DFT results

PET-OMAD-S (machine-learned potential) run on Cd2S3Te2Zn3 (R3m) finished: unit cell volume (hexagonal axes) = 742.3 Å³, number of formula units Z = 3
DFT (r2SCAN) run on PtRh2Ti (P4/mmm) finished: unit cell volume (Z = 1) = 57.00 Å³
DFT (r2SCAN) run on gallium(III) arsenide finished: unit cell volume = 182.0 Å³, number of atoms in the cell = 8, volume per atom = 22.75 Å³
DFT (r2SCAN) run on Ba2Ca8ZnCd (I4/mmm) finished: unit cell volume = 968.4 Å³, number of atoms in the cell = 24
PET-OMat-S (machine-learned potential) run on Cd6SeTe5 (P-4m2) finished: unit cell volume = 422.7 Å³, number of atoms in the cell = 12
MACE-MPA-0+D3(BJ) (machine-learned potential) run on GeSe4Sn (C2/m) finished: unit cell volume = 282.0 Å³, number of formula units Z = 2
DFT (r2SCAN) run on Pd3S4Y (Pm-3n) finished: unit cell volume (16 atoms) = 297.0 Å³, volume per atom = 18.56 Å³
PET-OMat-S (machine-learned potential) run on Nb2Co5Rh (I4/mmm) finished: unit cell volume = 202.4 Å³, number of formula units Z = 2
PET-OMat-S (machine-learned potential) run on MoCr2Si6 (C222) finished: unit cell volume = 224.9 Å³, number of formula units Z = 2
DFT (PBEsol) run on La2ScZn (P4mm) finished: unit cell volume = 103.9 Å³, number of formula units Z = 1, volume per atom = 25.97 Å³
DFT (LDA) run on Se6Sn2Ti (R-3) finished: unit cell volume (hexagonal axes, Z = 3) = 618.9 Å³
DFT (PBEsol) run on ordered Ta0.25Nb0.75Sb (Pmm2) finished: unit cell volume = 165.8 Å³, number of atoms in the cell = 8, volume per atom = 20.73 Å³
mBEEF run on ScZrGa (P4/nmm) finished: unit cell volume (Z = 2) = 123.1 Å³
DFT (r2SCAN) run on Al3O2Sc9 (P-3m1) finished: unit cell volume = 256.9 Å³, number of formula units Z = 1
Stillinger-Weber (force field) run on Cd2S3Zn (I-4m2) finished: unit cell volume = 276.0 Å³, number of formula units Z = 2, volume per atom = 23.00 Å³
r²SCAN+rVV10 run on CsTe3UZn (Cmcm) finished: unit cell volume = 892.3 Å³, number of formula units Z = 4